SrMgPd2Ga (I-4m2) was studied in r²SCAN, where its energy above the ground-state hull equals 65 meV atom⁻¹, its crystal binding energy relative to isolated atoms equals 3.56 eV per atom, its density of states at the Fermi level equals 0.43 per eV per atom, its band value of the electronic specific heat coefficient equals 5.10 mJ/(mol K²) and its theoretical density equals 6.27 g/cm³.

Ba3LaMn2O8 (Amm2) was studied in r²SCAN+U, where its energy above the ground-state hull equals 9 meV atom⁻¹, its density of states at the Fermi level equals 0.04 per eV per atom, its band value of the electronic specific heat coefficient equals 1.4 mJ/(mol K²) and its theoretical density equals 6.43 g/cm³.

Nb$_6$W$_2$Mo (C2/m) was studied in r²SCAN, where its energy above the ground-state hull equals 27 meV atom⁻¹, its crystal binding energy relative to isolated atoms equals 6.72 eV per atom, its density of states at the Fermi level equals 0.95 per eV per atom, its band value of the electronic specific heat coefficient equals 20.07 mJ/(mol K²), its theoretical density equals 10.99 g/cm³ and its formation energy per atom including spin-orbit coupling equals -0.026 eV per atom.

Ba8RhIr2 (C2/m) was studied in r²SCAN+rVV10, where its energy above the ground-state hull equals 71 meV atom⁻¹, its crystal binding energy relative to isolated atoms equals 3.66 eV per atom, its density of states at the Fermi level equals 0.68 per eV per atom, its band value of the electronic specific heat coefficient equals 17.7 mJ/(mol K²), its theoretical density equals 5.30 g/cm³ and its formation energy per atom including spin-orbit coupling equals -0.110 eV per atom.